[Boltzmann equation in PET-MAD, on a structure that the potential relaxed and DFT didn't] YSc2Ni3Sb3 [P3m1], temperature: 300: average κL at 300 K (MLIP, BTE) = 7.31 W m-1 K-1, largest principal value of the lattice thermal conductivity tensor at 300 K (machine learning interatomic potential, phonon BTE) = 7.81 W m-1 K-1, MLIP-BTE phonon thermal conductivity at 300 K, minimised over all directions = 6.31 W m-1 K-1, κL anisotropy (max/min) at 300 K from the phonon BTE with an ML potential = 1.24, mean lattice contribution to the thermal conductivity at 300 K with all elements monoisotopic (Boltzmann equation, machine-learnt potential) = 7.47 W m-1 K-1, mean frequency-normalised phonon linewidth at 300 K from MLIP-based Boltzmann transport = 0.68 %
[r2SCAN meta-GGA] CaZnTeO5 [C2/c]: effective mass of holes in the b direction = 2.0 m0, effective mass of holes in a direction inclined at 3° to [101] = 2.5 m0, effective mass of holes in a direction inclined at 10° to [10−1] = 4.5 m0
[r2SCAN+rVV10] LiHgPO4 [P-421m]: root-mean-square displacement of Li along one axis at 298 K = 0.115 Å, root-mean-square displacement of Hg along one axis at 298 K = 0.099 Å, root-mean-square displacement of P along one axis at 298 K = 0.085 Å, root-mean-square displacement of O along one axis at 298 K = 0.111 Å
[DD-RSH-CAM] TlLuTe2 [R-3m], interstitial H: (0/-1) CTL above the VBM = 0.00 eV, (0/-1) CTL below the CBM = 1.00 eV